{"formula": "intermetallic Fe2Co2Pd3", "sg": "I4mm", "xc": "PET-OMat-S (machine-learned potential)", "unit-cell volume (Z = 2) [Å³]": 185.3}